First-principles data

ScZrIr (space group Pnma) was studied in r2SCAN, where its unit cell volume (12 atoms) equals 244.1 Å³.

Y₂B (space group R-3m, #166) was studied in PBE, where its conventional cell volume (hexagonal axes, Z = 3) equals 229.0 Å³.

Ru₄Zn₂AlGe (space group P4/mmm, #123) was studied in SevenNet-l3i5 (machine-learned potential), where its unit cell volume equals 110.7 Å³ and its number of atoms in the cell equals 8.

Within r2SCAN+rVV10, Cs₂LiInAs₂ (space group Ibam, #72) is found to have a unit cell volume (24 atoms) of 735.4 Å³.